{"compound": "pyrochlore Tl2Mn2O7", "method": "r²SCAN+U", "rms atomic displacement of thallium per Cartesian direction at 298 K [Å]": 0.086, "rms atomic displacement of manganese per Cartesian direction at 298 K [Å]": 0.056, "rms atomic displacement of oxygen per Cartesian direction at 298 K [Å]": 0.077}
{"compound": "beta-tungsten monoboride", "space_group": "Cmcm, no. 63", "method": "DFT (r2SCAN)", "rms atomic displacement of tungsten per Cartesian direction at 298 K [Å]": 0.046, "rms atomic displacement of boron per Cartesian direction at 298 K [Å]": 0.062}
{"compound": "tetragonal lanthanum oxychloride", "method": "DFT (r2SCAN)", "rms atomic displacement of lanthanum per Cartesian direction at 298 K [Å]": 0.075, "rms atomic displacement of oxygen per Cartesian direction at 298 K [Å]": 0.085, "rms atomic displacement of chlorine per Cartesian direction at 298 K [Å]": 0.109}
{"compound": "NiAs-type scandium monotelluride", "method": "r²SCAN+rVV10", "rms atomic displacement of scandium per Cartesian direction at 298 K [Å]": 0.098, "rms atomic displacement of tellurium per Cartesian direction at 298 K [Å]": 0.086}
{"compound": "Y2MoO5", "space_group": "Pnma", "method": "r²SCAN+U", "rms atomic displacement of yttrium per Cartesian direction at 298 K [Å]": 0.059, "rms atomic displacement of molybdenum per Cartesian direction at 298 K [Å]": 0.048, "rms atomic displacement of oxygen per Cartesian direction at 298 K [Å]": 0.069}
{"compound": "orthorhombic Mg2AlTaN4", "space_group": "Pmn2_1, no. 31", "method": "DFT (r2SCAN)", "rms atomic displacement of magnesium per Cartesian direction at 298 K [Å]": 0.073, "rms atomic displacement of aluminum per Cartesian direction at 298 K [Å]": 0.064, "rms atomic displacement of tantalum per Cartesian direction at 298 K [Å]": 0.056, "rms atomic displacement of nitrogen per Cartesian direction at 298 K [Å]": 0.070}
{"compound": "monoclinic RbCr5Se8", "space_group": "C2/m, no. 12", "method": "DFT (r2SCAN)", "rms atomic displacement of rubidium per Cartesian direction at 298 K [Å]": 0.192, "rms atomic displacement of chromium per Cartesian direction at 298 K [Å]": 0.083, "rms atomic displacement of selenium per Cartesian direction at 298 K [Å]": 0.086}
{"compound": "trigonal LiCaVF6", "space_group": "P312, no. 149", "method": "r²SCAN+U", "rms atomic displacement of lithium per Cartesian direction at 298 K [Å]": 0.127, "rms atomic displacement of calcium per Cartesian direction at 298 K [Å]": 0.092, "rms atomic displacement of vanadium per Cartesian direction at 298 K [Å]": 0.084, "rms atomic displacement of fluorine per Cartesian direction at 298 K [Å]": 0.116}
{"compound": "trigonal CoIrAsO6", "space_group": "P-31c, no. 163", "method": "r²SCAN+U", "rms atomic displacement of cobalt per Cartesian direction at 298 K [Å]": 0.071, "rms atomic displacement of iridium per Cartesian direction at 298 K [Å]": 0.055, "rms atomic displacement of arsenic per Cartesian direction at 298 K [Å]": 0.063, "rms atomic displacement of oxygen per Cartesian direction at 298 K [Å]": 0.072}
{"compound": "hexagonal MoNiP2", "space_group": "P6_3/mmc, no. 194", "method": "DFT (r2SCAN)", "rms atomic displacement of molybdenum per Cartesian direction at 298 K [Å]": 0.054, "rms atomic displacement of nickel per Cartesian direction at 298 K [Å]": 0.069, "rms atomic displacement of phosphorus per Cartesian direction at 298 K [Å]": 0.062}
{"compound": "triclinic CaBi6O4(PO4)4", "space_group": "P-1, no. 2", "method": "DFT (r2SCAN)", "rms atomic displacement of calcium per Cartesian direction at 298 K [Å]": 0.114, "rms atomic displacement of bismuth per Cartesian direction at 298 K [Å]": 0.087, "rms atomic displacement of phosphorus per Cartesian direction at 298 K [Å]": 0.076, "rms atomic displacement of oxygen per Cartesian direction at 298 K [Å]": 0.103}
{"compound": "rhombohedral ABBF (NH4Be2(BO3)F2)", "space_group": "R3, no. 146", "method": "r²SCAN+rVV10", "rms atomic displacement of nitrogen per Cartesian direction at 298 K [Å]": 0.132, "rms atomic displacement of hydrogen per Cartesian direction at 298 K [Å]": 0.219, "rms atomic displacement of beryllium per Cartesian direction at 298 K [Å]": 0.093, "rms atomic displacement of boron per Cartesian direction at 298 K [Å]": 0.084, "rms atomic displacement of oxygen per Cartesian direction at 298 K [Å]": 0.101, "rms atomic displacement of fluorine per Cartesian direction at 298 K [Å]": 0.131}